## Ca₈Y [I4/mmm]
r²SCAN results
net magnetic moment: 0.00 μB per formula unit

## Ca₂MoSe₃ [P1̄]
r²SCAN+rVV10 results
net magnetic moment: 0.00 μB per formula unit

## Zr₅Os [C2/m]
r²SCAN results
net magnetic moment: 0.00 μB per formula unit

## CuVOSe [Pmm2]
GGA-PBEsol results
remark: another spin order may be lower
net magnetic moment: 1.70 μB per formula unit

## CoPdMn [I4mm]
GGA-PBE results
remark: not the ground state
net magnetic moment: 5.66 μB per formula unit

## TiP-type HfAs
r²SCAN results
net magnetic moment: 0.00 μB per formula unit

## MnCoPt₆ [P4mm]
vdW-DF-cx results
net magnetic moment: 0.00 μB per formula unit

## Hf₇SnO₁₆ [I4̄m2]
GGA-PBEsol results
net magnetic moment: 0.00 μB per formula unit

## MgCo₂F₆ [P3̄1m]
GGA-PBEsol results
remark: another spin order may be lower
net magnetic moment: 6.00 μB per formula unit

## Ag₂MoBr₆ [R3̄]
LDA results
net magnetic moment: 2.00 μB per formula unit

## LaBiO₂Te [Pnma]
r²SCAN+rVV10 results
net magnetic moment: 0.00 μB per formula unit

## TiAlCo2 [P4/mmm]
LDA results
net magnetic moment: 0.44 μB per formula unit

## ScCr₂Ge₂ [I4/mmm]
HSEsol results
net magnetic moment: 0.00 μB per formula unit

## Ag₂PtBr₆ [P3̄]
r²SCAN+rVV10 results
net magnetic moment: 0.00 μB per formula unit

## FeTi₂CSn [P4/mmm]
GGA-PBE results
remark: not the ground state; doubtful
net magnetic moment: 1.99 μB per formula unit

## Fe₂Ga₃ [P3̄m1]
HSE06 results
remark: other calculations of this phase find no net moment
net magnetic moment: 4.74 μB per formula unit

## GdPt₂Pb [P6₃/mmc]
r²SCAN results
remark: the magnetic order is undecided
net magnetic moment: 7.19 μB per formula unit

## MnSnNi₆ [Fm3̄m]
LDA results
remark: another spin order may be lower
net magnetic moment: 4.40 μB per formula unit

## EuAgAs [P6₃/mmc]
HSE06 results
net magnetic moment: 7.00 μB per formula unit

## Mn₃Pd [Pm3̄m]
optB86b-vdW results
net magnetic moment: 1.46 μB per formula unit

## anorpiment (As2S3) [P-1]
r²SCAN+rVV10 results
net magnetic moment: 0.00 μB per formula unit

## Co₃Pd [Imm2]
LDA results
remark: another spin order may be lower
net magnetic moment: 5.37 μB per formula unit

## Cs₂FeBrF₆ [I4/mmm]
LDA results
remark: another spin order may be lower
net magnetic moment: 4.99 μB per formula unit

## BaIr [P6₃/mmc]
r²SCAN+rVV10 results
net magnetic moment: 0.00 μB per formula unit